Simulation summary

* TiSi(111)/Si(001) interface with Te substituted for Si, areal density 1.12 × 10¹⁴ cm⁻²: HSE06 (remark: a lone dopant may differ; an idealized interface; the same calculation in r2SCAN failed its lab check) energy on the substitutional site in the interior of Si relative to the main interface site 1.77 eV, dopant energy on the Si lattice site in the third Si atomic layer from the interface, relative to the primary interface site 0.52 eV, energy on the substitutional site in the first atomic layer of Si relative to the main interface site 0.00 eV, energy for Si-site substitution in the TiSi interior with respect to the main interfacial site 2.20 eV
* Ga in place of Si at the interface of ZrSi2(010) on Si(001), 1.69×10¹⁴ per cm²: HSE06 (remark: the contact is strongly strained; a lone dopant may differ; an idealized interface; the same calculation in r2SCAN failed its lab check) energy on the substitutional site in the interior of Si relative to the main interface site 1.10 eV, dopant energy on the Si lattice site in the third Si atomic layer from the interface, relative to the primary interface site 0.42 eV, E(Si site, 2nd ZrSi2 atomic layer) − E(main interface site) 0.00 eV, ΔE vs. main interface site (Si site, 3rd atomic layer of ZrSi2) 0.03 eV, energy for Si-site substitution in the ZrSi2 interior with respect to the main interfacial site -0.14 eV
* Mg replacing Ga or In at the interface of In0.25Ga0.75As grown on GaAs(001), areal density 1.56 × 10¹⁴ cm⁻²: HSE06 energy for Ga-site substitution in the GaAs interior with respect to the main interfacial site 0.24 eV, E(Ga site, 2nd In0.25Ga0.75As atomic layer) − E(main interface site) 0.00 eV, energy for Ga-site substitution in the In0.25Ga0.75As interior with respect to the main interfacial site -0.05 eV
* C in place of Ge or Si at the interface of NiSi0.5Ge0.5(10-1) on Si0.5Ge0.5(111), 1.88×10¹⁴ per cm²: HSE06 (remark: another sort of site lies lower; a nearly equal site gives another shift; this method puts another site lower; an idealized interface; the same calculation in r2SCAN failed its lab check) energy for Ge-site substitution in the Si0.5Ge0.5 interior with respect to the main interfacial site 0.34 eV, ΔE vs. main interface site (Si site, 3rd atomic layer of Si0.5Ge0.5) 0.10 eV, energy with respect to the main interfacial site when replacing germanium in the first atomic layer of Si0.5Ge0.5 -0.15 eV, E_rel of the interface interstitial vs. the main interface site -0.45 eV, energy with respect to the main interfacial site when replacing silicon in the first atomic layer of NiSi0.5Ge0.5 0.00 eV, energy for Si-site substitution in the NiSi0.5Ge0.5 interior with respect to the main interfacial site 1.81 eV
* substitutional Sb on the As site at the Al0.5Ga0.5As/GaAs(001) interface, areal density 1.56 × 10¹⁴ cm⁻²: r2SCAN energy for As-site substitution in the GaAs interior with respect to the main interfacial site 0.00 eV, energy at the As site in the seventh atomic layer of GaAs relative to the main interface site 0.00 eV, ΔE vs. main interface site (As site, 3rd atomic layer of GaAs) 0.00 eV, energy with respect to the main interfacial site when replacing arsenic in the first atomic layer of GaAs 0.08 eV, E(As site, 2nd Al0.5Ga0.5As atomic layer) − E(main interface site) 0.15 eV, energy for As-site substitution in the Al0.5Ga0.5As interior with respect to the main interfacial site 0.15 eV
* S in place of Ge at the interface of NiGe(001) on Ge(001), 1.03×10¹⁴ per cm²: r2SCAN (remark: the contact is strongly strained; an idealized interface; this method failed its lab check) energy on the substitutional site in the interior of Ge relative to the main interface site 2.15 eV, ΔE (substituting for Ge in Ge atomic layer 7, with respect to the main interfacial site) 1.91 eV, dopant energy on the Ge lattice site in the third Ge atomic layer from the interface, relative to the primary interface site 0.72 eV, energy on the substitutional site in the first atomic layer of Ge relative to the main interface site 0.16 eV, E_rel of the interface interstitial vs. the main interface site -0.02 eV, substitutional site energy on the Ge site at the interface, relative to the main interface site 0.02 eV